* wurtzite AsGa(10-10) slab (space group P6_3mc): the study of adsorption in HSE06 (starting from r²SCAN's structures) adsorption energy of H by HSE06 0.62 eV
* GaHf3N2 (space group P63/mmc), (10-10) surface: the study of adsorption in HSE06 (starting from r²SCAN's structures) adsorption energy of H by HSE06 -0.62 eV